First-principles data

IrSiP in Pmn21 was studied in DFT-r2SCAN, where its unit cell volume equals 90.96 Å³, its number of atoms in the cell equals 6 and its volume per atom equals 15.16 Å³.
Within PET-MAD-S 1.6 (machine-learned potential), Sr2Pd4As3Pb in P-4m2 is found to have a unit cell volume of 210.3 Å³, a number of formula units Z of 1 and a volume per atom of 21.03 Å³.
K2CaTiO4 in I-4 was studied in DFT-r2SCAN, where its unit cell volume (16 atoms) equals 288.3 Å³.
Within DFT-PBE, Ca4Mg3PbGe4 in P-43m is found to have a unit cell volume (Z = 1) of 327.1 Å³.
Within DFT-r2SCAN, NbSi3C4 in P3m1 is found to have a unit cell volume (Z = 1) of 90.81 Å³ and a volume per atom of 11.35 Å³.
Within DFT-r2SCAN, Sc2NiP2 in P63/mmc is found to have a unit cell volume (10 atoms) of 163.1 Å³ and a volume per atom of 16.31 Å³.
Within DFT-HSE06, SnPbGe2Si8 in P1 is found to have a unit cell volume of 274.4 Å³, a number of formula units Z of 1 and a volume per atom of 22.87 Å³.
Within r²SCAN+U, ZnCrTi(PO4)3 in R3c is found to have a unit cell volume (hexagonal axes, 108 atoms) of 1288 Å³.
ZrWC2 in P-6m2 was studied in PET-OMat-S (machine-learned potential), where its unit cell volume (4 atoms) equals 45.94 Å³.
Within MACE-MPA-0 (machine-learned potential), La4Ni8AgAuSb6 in I-42m is found to have a unit cell volume of 802.8 Å³ and a number of formula units Z of 2.
Within RPBE, Pd3AuInSn in P3m1 is found to have a unit cell volume of 108.6 Å³ and a number of atoms in the cell of 6.
rutile-type SiO2 was studied in r²SCAN+D3(BJ), where its unit cell volume equals 46.39 Å³, its number of atoms in the cell equals 6 and its volume per atom equals 7.731 Å³.
InAl3P3Sb in Cm was studied in DFT-PBEsol, where its unit cell volume (16 atoms) equals 379.2 Å³.
Hg2SeTe in R3m was studied in DFT (LDA), where its unit cell volume (hexagonal axes) equals 372.0 Å³ and its number of formula units Z equals 3.
Sr6La2NiC in P-3m1 was studied in DFT-r2SCAN, where its unit cell volume (20 atoms) equals 821.6 Å³.
Within PBE0, NaAlSi6O(CN2)4N6 in P21 is found to have a unit cell volume of 722.5 Å³, a number of atoms in the cell of 54 and a volume per atom of 13.38 Å³.